DFT results

r²SCAN predicts that tetragonal ordered ZnTe0.5Se0.5 (#115) has a volume of the unit cell (8 atoms) of 204.5 Å³.
PET-OMat-S (machine-learned potential) predicts that monoclinic ScGa3O6 (#8) has a volume of the unit cell of 221.7 Å³ and a number of formula units Z of 2.